Ga2O3 (space group C2/m), Cl migration by the interstitial mechanism, β-phase, charge +1
functional: r2SCAN
migration barrier (along [0 1 0]): 0.29 eV
upper bound on the migration barrier (within the (2 0 -1) plane): 1.89 eV
upper bound on the migration barrier (in all three dimensions): 2.25 eV